r2SCAN+U gives a (112) slab of Mo2MnMgO8 (space group C2/m, #12) a γ_surf of 0.5 J/m^2. DFT (PBEsol) gives ordered In0.4Ga0.6P (space group R3m, #160) a volume of 22 Å^3/atom. r2SCAN+rVV10 predicts that ordered In0.5Al0.5Sb (space group R3m, #160) has a VB1–VB2 splitting of 0.00 eV. r2SCAN+U+rVV10 predicts that VYO3 (space group Pnma, #62) has a ρ_calc of 5.57 g cm⁻³ and a signed distance to the hull of all other phases (positive above) of -62 meV/atom. r2SCAN+rVV10 with HSE06 band edges predicts that a P63/mmc Er(0001)/P63/mmc InSe(0001) Schottky contact (remark: this method failed a lab check: a barrier's change between two metals on one substrate; 4f levels left out) has an n-type SBH of 0.83 eV and a p-type SBH of 0.29 eV. r2SCAN and r2SCAN+rVV10 gives SmKSe2 (space group R-3m, #166) a static dielectric constant κ of 12. DFT (r2SCAN) predicts that Fr2TlF4 (space group I4/mmm) has a L* of 21, an a* of 0.00, a color parameter b* of -9 and a CIELAB chroma of 9. r2SCAN+U predicts that InCoLa2O6 (space group P21/c, #14) has an effective mass of electrons along the crystallographic b axis of 1.3 mₑ, an electron effective mass at 3° from c* of 1.3 mₑ and an electron effective mass in a direction tilted 3 degrees from the a axis of 1.5 mₑ.